DFT results

We ran r2SCAN+rVV10 on glassy In23.3Al10Zn8.3O58.3 (remark: a learned potential made the glass) and found that its harmonic heat capacity (500 K) is 0.504 J/(g K) and its harmonic heat capacity (600 K) is 0.521 J/(g K).
When glassy antimony-tellurium (53 at.% Sb and 47 at.% Te) is calculated with r2SCAN+rVV10 (remark: a learned potential made the glass), the harmonic heat capacity (500 K) is 0.199 J/(g K) and the harmonic heat capacity (600 K) is 0.199 J/(g K).
We ran r2SCAN+rVV10 on glassy Si30.6La6.3B2.4O34N26.7 (remark: a learned potential made the glass) and found that its harmonic heat capacity (100 K) is 0.192 J/(g K), its harmonic heat capacity (150 K) is 0.307 J/(g K), its harmonic heat capacity (200 K) is 0.406 J/(g K), its harmonic heat capacity (250 K) is 0.491 J/(g K), its harmonic heat capacity (300 K) is 0.562 J/(g K) and its harmonic heat capacity (400 K) is 0.669 J/(g K).
When glassy germanium-tellurium-selenium (50 at.% Ge, 33 at.% Te and 17 at.% Se) is calculated with r2SCAN+rVV10 (remark: a learned potential made the glass), the harmonic heat capacity (500 K) is 0.268 J/(g K) and the harmonic heat capacity (600 K) is 0.269 J/(g K).
When glassy Si21.5Al11.3Ca3.6O63.6 is calculated with r2SCAN+rVV10 (remark: a learned potential made the glass), the harmonic heat capacity (100 K) is 0.268 J/(g K), the harmonic heat capacity (150 K) is 0.423 J/(g K), the harmonic heat capacity (200 K) is 0.552 J/(g K), the harmonic heat capacity (250 K) is 0.659 J/(g K), the harmonic heat capacity (300 K) is 0.747 J/(g K) and the harmonic heat capacity (400 K) is 0.879 J/(g K).
We ran r2SCAN+rVV10 on amorphous Si59Al41 oxide (remark: a learned potential made the glass) and found that its harmonic heat capacity (100 K) is 0.261 J/(g K), its harmonic heat capacity (150 K) is 0.419 J/(g K), its harmonic heat capacity (200 K) is 0.552 J/(g K), its harmonic heat capacity (250 K) is 0.664 J/(g K), its harmonic heat capacity (300 K) is 0.756 J/(g K) and its harmonic heat capacity (400 K) is 0.895 J/(g K).
When glassy Si26.5Ca7.7B6.5O36.7N22.5 is calculated with r2SCAN+rVV10 (remark: a learned potential made the glass), the harmonic heat capacity (500 K) is 0.964 J/(g K) and the harmonic heat capacity (600 K) is 1.03 J/(g K).
We ran r²SCAN on melt-quenched amorphous iron-niobium-boron (77 at.% Fe, 10 at.% Nb and 13 at.% B) (remark: a learned potential made the glass) and found that its harmonic heat capacity (100 K) is 0.227 J/(g K), its harmonic heat capacity (150 K) is 0.313 J/(g K), its harmonic heat capacity (200 K) is 0.361 J/(g K), its harmonic heat capacity (250 K) is 0.390 J/(g K), its harmonic heat capacity (300 K) is 0.409 J/(g K) and its harmonic heat capacity (400 K) is 0.429 J/(g K).
We ran r²SCAN on melt-quenched amorphous Fe7Co2B (remark: a learned potential made the glass; some cells are partly ordered) and found that its harmonic heat capacity (100 K) is 0.239 J/(g K), its harmonic heat capacity (150 K) is 0.331 J/(g K), its harmonic heat capacity (200 K) is 0.381 J/(g K), its harmonic heat capacity (250 K) is 0.411 J/(g K), its harmonic heat capacity (300 K) is 0.429 J/(g K) and its harmonic heat capacity (400 K) is 0.450 J/(g K).
We ran r2SCAN+rVV10 on glassy B15.8Al15.4Si7.3O61.5 (remark: a learned potential made the glass) and found that its harmonic heat capacity (500 K) is 1.08 J/(g K) and its harmonic heat capacity (600 K) is 1.15 J/(g K).
When glassy germanium-tellurium-selenium (50 at.% Ge, 21 at.% Te and 29 at.% Se) is calculated with r2SCAN+rVV10 (remark: a learned potential made the glass), the harmonic heat capacity (500 K) is 0.286 J/(g K) and the harmonic heat capacity (600 K) is 0.287 J/(g K).
When amorphous B66Ba17Si17 oxide is calculated with r2SCAN+rVV10 (remark: a learned potential made the glass), the harmonic heat capacity (500 K) is 0.791 J/(g K) and the harmonic heat capacity (600 K) is 0.850 J/(g K).